SrCaPb₂Se₄ (Imma) | r2SCAN | unit cell volume: 936.4 Å³ | number of formula units Z: 4
K₃Na₃(NO₂)Br₅ (P1) | r2SCAN | cell volume: 369.5 Å³ | number of formula units Z: 1
HfZr2N3 (I4/mmm) | r2SCAN+rVV10 | unit cell volume (12 atoms): 142.1 Å³
SnPb₃O₈ (Pm) | PBEsol | unit-cell volume: 155.5 Å³ | number of formula units Z: 1
KSn₂AsBr₂ (P6̄m2) | MACE-MPA-0 (machine-learned potential) | volume of the conventional unit cell: 194.7 Å³ | number of formula units Z: 1
TaNiSe2 (P21/c) | r2SCAN+rVV10 | conventional cell volume (16 atoms): 308.5 Å³
KCo₂S₂ (I4/mmm) | r2SCAN | unit cell volume: 184.5 Å³ | number of formula units Z: 2
LuNi₄Ga₂Al (R3̄m) | r2SCAN | conventional cell volume (hexagonal axes): 329.1 Å³ | number of atoms in the cell: 24
Ni₇AuIn₄ (P6̄m2) | MACE-MPA-0 (machine-learned potential) | volume of the unit cell (12 atoms): 179.5 Å³
L12 Fe₃Ga (Pm3̄m) | PBE | conventional cell volume (Z = 1): 48.84 Å³
Ca₂FeH₆ (Fm3̄m) | PBE | unit cell volume (Z = 4): 347.1 Å³ | volume per atom: 9.642 Å³
W2Se3Te (R3m) | r2SCAN+rVV10 | unit cell volume (hexagonal axes): 393.7 Å³ | number of formula units Z: 3
HfZrO4 (P21212) | PET-OMat-S (machine-learned potential) | unit cell volume (12 atoms): 151.0 Å³
Nd2Fe4Ir13 (R3m) | r2SCAN | cell volume V (hexagonal axes): 894.9 Å³ | number of atoms in the cell: 57
AgBi₂ (I4/mcm) | r2SCAN | unit cell volume (12 atoms): 319.1 Å³
Ni4Si3 (Pnma) | r2SCAN | unit cell volume (28 atoms): 328.7 Å³